With DFT (LDA), we obtain for Sc2Ge2S5 (P-3m1) a conventional cell volume (Z = 1) of 174.3 Å³.
Calculations on C₄H₅N₃O₂ (P1) with PET-OMat-S+D3(BJ) (machine-learned potential) yield a conventional cell volume (14 atoms) of 131.5 Å³.
With DFT (LDA), we obtain for Y₁₀ZnIn (I4/mmm) a conventional cell volume of 660.5 Å³ and a number of atoms in the cell of 24.
With WC, we obtain for CdZn₃Te₄ (Cm) a conventional cell volume of 481.7 Å³ and a number of atoms in the cell of 16.
With PBE+D3(BJ), we obtain for TeSe (C2) a conventional cell volume (12 atoms) of 337.5 Å³.
With PET-OMat-S (machine-learned potential), we obtain for Ti₂Mo₈AlNi (P1̄) a conventional cell volume (12 atoms) of 184.7 Å³.
Calculations on V₃GaN (Cmcm) with DFT (r2SCAN) yield a conventional cell volume (Z = 4) of 236.8 Å³.
With DFT (r2SCAN), we obtain for TlVO₂F₂ (Ama2) a conventional cell volume (24 atoms) of 378.0 Å³.